First-principles data

formula	space group	case	theory	remark	result
intermetallic Ag2In3	C2/m, #12	(100) face, t_film = 9.0 Å	MACE-MPA-0 (machine-learned potential)	-	E_surf 0.36 J/m²
Co4Ca4BCSi2	C2/m, #12	-	r2SCAN+rVV10	-	N(E) within ~0.4 eV of E_F 0.449 states/eV per atom
diamond-cubic Ge	Fd-3m	Ga on Ge's site next to Ga on Ge's site	HSE06 hybrid DFT	-	(-/2-) double acceptor level below the conduction band 0.48 eV
GdCu2Si2	I4/mmm	-	r2SCAN meta-GGA	-	gadolinium 5d occupation number per atom 2.4; centroid of the occupied Gd 5d PDOS (E_F = 0) -3.01 eV; gadolinium 4f occupation number per atom 7.0; centroid of the occupied Gd 4f PDOS (E_F = 0) -5.19 eV; copper 3d occupation number per atom 9.7; centroid of the occupied Cu 3d PDOS (E_F = 0) -3.84 eV
Y2GaBP4	Pm, #6	-	DFT (PBEsol)	-	compression modulus 83 GPa
rubidium neodymium bismuth selenide (Rb3Nd2BiSe6)	C2/m, #12	-	r2SCAN+rVV10 shifted to the HSE06 gap	4f levels left out	threshold energy for direct absorption of 1 per micrometer 3.38 eV; calculated excess of the optical onset over the energy gap 0.27 eV; threshold energy for direct absorption of 10 per micrometer 3.48 eV; direct absorption coefficient at 589 nm 0.00 per μm; ideal solar cell efficiency for a 0.5 μm thick absorber with direct absorption only 1.6 %
Sn3PS4F3	R3, #146	Va_S× (site 2 of 2), 33-atom host supercell, chemical potentials taken from the elemental phases	DFT (PBEsol)	-	formation energy E_f 0.87 eV
LaGd3Cr4O12	Pm	-	r2SCAN meta-GGA	-	Weiss temperature θ_W -79 K